1. HfSiC2 (P-4m2, no. 115): PBE unit cell volume (4 atoms) 53.22 Å³, volume per atom 13.31 Å³
2. barium thallium telluride (BaTl2Te4) (Cccm, no. 66): r2SCAN-L unit cell volume 1106 Å³, number of formula units Z 4
3. niobium rhodium antimonide (NbRhSb) (F-43m, no. 216): r2SCAN+rVV10 unit cell volume 235.2 Å³, number of atoms in the cell 12, volume per atom 19.60 Å³
4. ScAgCd2 intermetallic (Fm-3m, no. 225): PBEsol unit cell volume (16 atoms) 303.6 Å³
5. Sr7HfB6O18 (R-3, no. 148): HSE06 unit cell volume (hexagonal axes, Z = 3) 1299 Å³
6. He2CoFeF6 (P4/mmm, no. 123): r2SCAN+U unit cell volume 113.0 Å³, number of formula units Z 1
7. SrCaH4 (Pmn21): PBE unit cell volume 161.2 Å³, number of formula units Z 2, volume per atom 13.44 Å³
8. Cd2SSe (P3m1, no. 156): PET-OMAD-S (machine-learned potential) unit cell volume 211.3 Å³, number of atoms in the cell 8, volume per atom 26.41 Å³
9. molybdenum niobium tungsten carbide (MoNbWC3) (P3m1, no. 156): r2SCAN unit cell volume (6 atoms) 64.06 Å³, volume per atom 10.68 Å³
10. Rh3Zn2In intermetallic (P4/mmm, no. 123): PBEsol unit cell volume (6 atoms) 84.85 Å³, volume per atom 14.14 Å³
11. ScAlO3 (R32): PBEsol unit cell volume (hexagonal axes) 301.8 Å³, number of formula units Z 6
12. scandium indium nitride (Sc2InN3) (Cmcm, no. 63): PET-OMat-S (machine-learned potential) unit cell volume 289.0 Å³, number of formula units Z 4
13. sodium thallium lead oxide (NaTlPbO2) (C2/m, no. 12): r2SCAN+rVV10 unit cell volume (Z = 4) 369.6 Å³
14. ZrMoGe2Sb2 (P4mm): HISS unit cell volume 113.8 Å³, number of formula units Z 1
15. Ti2PtCuAl2 intermetallic (P-6m2, no. 187): PBEsol unit cell volume 88.25 Å³, number of atoms in the cell 6, volume per atom 14.71 Å³
16. half-Heusler CuMgBi (F-43m): HSE06 unit cell volume 259.9 Å³, number of atoms in the cell 12, volume per atom 21.66 Å³